Computed values

r2SCAN+rVV10 predicts that non-crystalline Hf0.85Al0.15O1.57N0.23 (remark: a learned potential made the glass) has a Born effective charge averaged over Al atoms of 3.00 e, a Born effective charge averaged over Hf atoms of 4.87 e, a Born effective charge averaged over N atoms of -3.03 e and a Born effective charge averaged over O atoms of -2.47 e.
r2SCAN+rVV10 shifted to the HSE06 gap predicts that ordered Rb2Se0.5S0.5 in No. 166 has a direct absorption onset at α = 1 μm⁻¹ of 3.20 eV, a theoretical offset of the absorption onset above the band gap of 0.40 eV, a direct absorption onset at α = 10 μm⁻¹ of 3.76 eV, a coefficient of direct absorption for 589 nm light of 0.00 per μm and an ideal solar cell efficiency for a 0.5 μm thick absorber with direct absorption only of 2.9 %.
r2SCAN+rVV10 gives H5IO6 in P21/c an electron effective mass m_e* along the b direction of 0.57 m_0, an effective electron mass along a* of 0.63 m_0 and a conduction-band effective mass along c of 0.90 m_0.
r2SCAN+rVV10 gives ZrSnSe4 in No. 44 (calculated at 300 K) a lattice thermal conductivity κ_L in the a direction of 5.3 W m⁻¹ K⁻¹, a lattice thermal conductivity along [010] of 3.1 W m⁻¹ K⁻¹ and a κ_L,c of 0.87 W m⁻¹ K⁻¹.
r2SCAN+rVV10 gives KNaRuCl6 in No. 163 a conduction-band density-of-states effective mass of 11 m_0, an effective density of states in the conduction band at room temperature of 8.8e+20 cm⁻³, an energy separation to the next conduction band of the same spin of 0.00 eV, a hole mass of 26 m_0, a hole DOS mass m_dh of 10 m_0 and an effective DOS N_v (T = 300 K) of 7.9e+20 cm⁻³.
r²SCAN gives Ca4Au5Zn2 in P2/m a resistivity–mean free path product along the worst axis of 21.0 ×10⁻¹⁶ Ω m².
SCAN+rVV10 predicts that LaFCl2 in No. 160 has a volume per atom of 23.7 A^3/atom.
r²SCAN predicts that NaCl3 (sodium trichloride) in No. 62 has a ρ of 2.25 g/cm^3.